DFT results

Formula	Symmetry	System	Method	Remark	Surface formation energy [J/m2]
Pt7Sn3	C2/m	(100) surface, 15.2 Å film	DFT-HSE06	doubtful: it includes the strain energy of another functional's geometry	1.1
hexagonal GdCuCd(101̄0)	P6̄2m, #189	19.2 Å slab	DFT-PBEsol	-	1.4